First-principles data

[r2SCAN] amorphous Fe–Mo–P (83 at.% Fe, 5 at.% Mo and 12 at.% P) (remark: a learned potential made the glass): vibrational entropy at 300 K = 3.49 k_B per atom, zero-point energy per atom = 38.4 meV/atom
[r2SCAN] Ca3Ba2Si7 in P-62m: hull distance = 3 meV/atom, cohesive energy per atom = 4.11 eV atom⁻¹, DOS at the Fermi level = 0.24 per eV per atom, unrenormalised electronic heat capacity coefficient = 6.8 mJ/(mol K²), mass per unit volume = 3.31 g/cm^3
[r2SCAN] Sr6MgPd in Amm2: hull distance = 72 meV/atom, cohesive energy per atom = 2.21 eV atom⁻¹, DOS at the Fermi level = 0.72 per eV per atom, unrenormalised electronic heat capacity coefficient = 13.60 mJ/(mol K²), mass per unit volume = 3.01 g/cm^3
[r2SCAN] Cu4SrP3 in P4/mmm: hull distance = 9 meV/atom, cohesive energy per atom = 3.90 eV atom⁻¹, DOS at the Fermi level = 0.28 per eV per atom, unrenormalised electronic heat capacity coefficient = 5.28 mJ/(mol K²), mass per unit volume = 5.88 g/cm^3
[r2SCAN] Lu2S3O12 in R-3c: S_vib at 50 K = 53 J/(mol K), S_vib at 100 K = 129 J/(mol K), S_vib at 200 K = 257 J/(mol K), S_vib at 298 K = 355 J/(mol K), S_vib at 600 K = 580 J/(mol K), S_vib at 1000 K = 775 J/(mol K)
[PBEsol+DMFT] VHfRu2N4 in R3m: linear specific heat coefficient γ = 47.704 mJ/(mol K²)
[PBEsol+DMFT] CuTl2Cl2Br2 in I4/mmm, (110) plane strained biaxially by +1%: linear specific heat coefficient γ = 16.310 mJ/(mol K²)
[PBEsol+DMFT] Pt3TcO6 in Cmmm: linear specific heat coefficient γ = 7.82 mJ/(mol K²)
[r2SCAN+rVV10] ordered Mg0.4Cd0.2Zn0.4Te in I-4m2: S_vib at 50 K = 15.0 J/(mol K), S_vib at 100 K = 34.8 J/(mol K), S_vib at 200 K = 63.4 J/(mol K), S_vib at 298 K = 82.0 J/(mol K), S_vib at 600 K = 116.2 J/(mol K), S_vib at 1000 K = 141.4 J/(mol K)
[r2SCAN+rVV10] ZnC2O4N4H6 in Pc: S_vib at 50 K = 19 J/(mol K), S_vib at 100 K = 60 J/(mol K), S_vib at 200 K = 136 J/(mol K), S_vib at 298 K = 201 J/(mol K), S_vib at 600 K = 362 J/(mol K), S_vib at 1000 K = 522 J/(mol K)
[r2SCAN] Ga6PdRu5 in Immm: hull distance = 1 meV/atom, cohesive energy per atom = 4.80 eV atom⁻¹, DOS at the Fermi level = 0.45 per eV per atom, unrenormalised electronic heat capacity coefficient = 12.8 mJ/(mol K²), mass per unit volume = 10.5 g/cm^3
[r2SCAN] GaMnIr2 in P4/mmm: hull distance = 22 meV/atom, cohesive energy per atom = 5.56 eV atom⁻¹, DOS at the Fermi level = 0.38 per eV per atom, unrenormalised electronic heat capacity coefficient = 3.60 mJ/(mol K²), mass per unit volume = 15.24 g/cm^3, heat of formation with spin-orbit effects included = -0.459 eV atom⁻¹
[PBEsol+DMFT] CuNi2S6 in C2/m, constrained to the Ni2CuSe6 lattice: linear specific heat coefficient γ = 9.117 mJ/(mol K²)
[r2SCAN] Mg5La2 in Ibam: hull distance = 91 meV/atom, cohesive energy per atom = 2.41 eV atom⁻¹, DOS at the Fermi level = 0.49 per eV per atom, unrenormalised electronic heat capacity coefficient = 7.98 mJ/(mol K²), mass per unit volume = 3.32 g/cm^3
[r2SCAN] Lu4Sr3O9 in R3: S_vib at 50 K = 37 J/(mol K), S_vib at 100 K = 122 J/(mol K), S_vib at 200 K = 282 J/(mol K), S_vib at 298 K = 406 J/(mol K), S_vib at 600 K = 659 J/(mol K), S_vib at 1000 K = 858 J/(mol K)
[PBEsol+DMFT] LaNiP in I41md, on the lattice of LaNiAs: linear specific heat coefficient γ = 4.674 mJ/(mol K²)
[r2SCAN] AuAg14Te in Amm2: hull distance = 63 meV/atom, cohesive energy per atom = 2.84 eV atom⁻¹, DOS at the Fermi level = 0.28 per eV per atom, unrenormalised electronic heat capacity coefficient = 10.4 mJ/(mol K²), mass per unit volume = 10.59 g/cm^3, heat of formation with spin-orbit effects included = 0.029 eV atom⁻¹
[r2SCAN+U] double perovskite UMnSr2O6: heat capacity at constant volume (50 K) = 44 J/(mol K), heat capacity at constant volume (100 K) = 107 J/(mol K), heat capacity at constant volume (200 K) = 179 J/(mol K), heat capacity at constant volume (298 K) = 210 J/(mol K), heat capacity at constant volume (600 K) = 238 J/(mol K), heat capacity at constant volume (1000 K) = 245 J/(mol K)
[r2SCAN+rVV10] ordered W0.5Mo0.5Se1.5S0.5 in P-6m2: S_vib at 50 K = 6.3 J/(mol K), S_vib at 100 K = 23.1 J/(mol K), S_vib at 200 K = 57.0 J/(mol K), S_vib at 298 K = 82.5 J/(mol K), S_vib at 600 K = 132.0 J/(mol K), S_vib at 1000 K = 169.5 J/(mol K)
[r2SCAN] MnTi6Sb2 in P-62m: hull distance = 34 meV/atom, cohesive energy per atom = 4.42 eV atom⁻¹, DOS at the Fermi level = 0.70 per eV per atom, unrenormalised electronic heat capacity coefficient = 14.85 mJ/(mol K²), mass per unit volume = 6.11 g/cm^3, heat of formation with spin-orbit effects included = -0.376 eV atom⁻¹
[r2SCAN] Ni3Ga4 crystal: volume change relative to the constituent elements = -15.8 %, formation energy relative to the pure elements = -275.8 kJ/mol, energy relative to competing phases = 7.7 kJ/mol
[r2SCAN] Pt3W in I4/mmm: hull distance = 54 meV/atom, cohesive energy per atom = 6.50 eV atom⁻¹, DOS at the Fermi level = 0.67 per eV per atom, unrenormalised electronic heat capacity coefficient = 6.32 mJ/(mol K²), mass per unit volume = 21.02 g/cm^3, heat of formation with spin-orbit effects included = -0.224 eV atom⁻¹
[PBEsol+DMFT] Hf2Ti2O in P-3m1, on the lattice of Hf2Zr2O: linear specific heat coefficient γ = 13.760 mJ/(mol K²)
[r2SCAN] Zr3B4 in Immm: hull distance = 38 meV/atom, cohesive energy per atom = 6.85 eV atom⁻¹, DOS at the Fermi level = 0.41 per eV per atom, unrenormalised electronic heat capacity coefficient = 6.79 mJ/(mol K²), mass per unit volume = 6.20 g/cm^3